Computed values

## Si24.1Ba5.8Al5.4Ca3.5O52N9.2 glass
r2SCAN+rVV10 results
remark: a learned potential made the glass
mass per unit volume: 3.186 g/cm3
Young's modulus: 70.564 GPa
mean number of nearest neighbours around a cation: 4.709
mean bond length ⟨d⟩: 2.041 angstrom
formation energy per atom: -2.806 eV/atom

## xanthiosite (nickel orthoarsenate) (P2_1/c, monoclinic)
r2SCAN+U results
crystal density: 5.35 g/cm3
energy relative to the most stable decomposition products: -23 meV per atom
lab value: density 5.47 g/cm³ (xanthiosite)

## PaUTi (P-3m1)
r²SCAN results
crystal density: 14.29 g/cm3
cohesion energy: 5.53 eV/atom
DOS(EF): 0.931 per eV per atom

## tetradymite-type Bi2TeSe2
r2SCAN+rVV10 results
crystal density: 7.55 g/cm3
energy relative to the most stable decomposition products: 41 meV per atom
cohesion energy: 2.95 eV/atom
lab value: density 7.94 g/cm³ (skippenite, calculated from X-ray cell)

## Zn2HgSbI3 (Pmm2, orthorhombic)
r2SCAN+rVV10 results
crystal density: 5.59 g/cm3
energy relative to the most stable decomposition products: 90 meV per atom
cohesion energy: 1.96 eV/atom

## Ti23.7Zr9.7O66.7 glass
r2SCAN+rVV10 results
remark: a learned potential made the glass
volumetric mass density: 4.43 g/cm3

## Hg2ZnSe2I2 (C2)
r²SCAN results
crystal density: 6.27 g/cm3
energy relative to the most stable decomposition products: 40 meV per atom
cohesion energy: 1.88 eV/atom

## Si22.7Al11.2Y2.7Ti1.9O44.3N17.2 glass
a learned potential results
density (d): 2.911 g/cm3
number density: 78.953 atoms/nm³
mean cation co-ordination number: 4.279

## TiO(NO3)2 (titanyl nitrate) (Cmc2_1, orthorhombic)
r2SCAN+U+rVV10 results
crystal density: 2.60 g/cm3
energy relative to the most stable decomposition products: 67 meV per atom

## ordered AlAs0.8P0.2 (I-4, tetragonal)
r2SCAN+rVV10 results
crystal density: 3.48 g/cm3
energy relative to the most stable decomposition products: 2 meV per atom
cohesion energy: 4.08 eV/atom

## NiRhNb (P6_3/mmc, hexagonal)
GGA-PBEsol results
crystal density: 10.30 g/cm3
average distance from each atom to its closest neighbor: 2.510 angstrom
a: 4.230 angstrom
length of lattice vector c: 5.294 angstrom
average Nb-site bond length (11 nearest neighbors): 2.662 angstrom

## GeAsTe glass (atomic ratio Ge:As:Te = 36:22:42)
r2SCAN+rVV10 results
remark: a learned potential made the glass
mass per unit volume: 5.330 g/cm3
Young's modulus: 28.015 GPa
average coordination number: 2.957
mean bond length ⟨d⟩: 2.618 angstrom
formation energy per atom: 0.077 eV/atom